In4As3P (P-43m), O on P's site, in the growth that favours it most; r2SCAN+rVV10 with HSE06 band edges; formation energy with Fermi level at valence band top (charge +1) 1.21 eV; formation energy with Fermi level at valence band top (charge 0) 1.86 eV
BiC2Sc4Zn (P-6m2, no. 187); r2SCAN; elastic constant (C11) 186 GPa; elastic constant (C12) 62.7 GPa; elastic constant (C13) 51.2 GPa; elastic constant (C33) 125 GPa; elastic constant (C44) 40.7 GPa
Al5Co2Ta (I4/mmm, no. 139); r2SCAN; nearest neighbours (Co–Al) 2.38 Å; nearest neighbours (Ta–Al) 2.75 Å
(10-10) CdSe surface (P63mc, no. 186), half a plane of Cd2Se2 termination above CdSe; r2SCAN+rVV10; outer atoms move out from slab middle (Cd) -0.66 Å; outer atoms move out from slab middle (Se) 0.19 Å
Cu2La3Te7 (Ama2, no. 40); r2SCAN+rVV10; calculated band gap with spin-orbit coupling 0.00 eV
ZnAs2 (P43212), self-trapped hole; r2SCAN (remark: no self-trapped carrier was found); trapping energy 0.00 eV
As2Bi2Sc5 (Cmce, no. 64); r2SCAN; net moment 0.3 μB/atom
TaSi2(10-10) (P6422) deposited on MgSe2(100) (Pa-3); r2SCAN+rVV10 (remark: this method failed a lab check: work of separation); work of separation 1.78 J/m²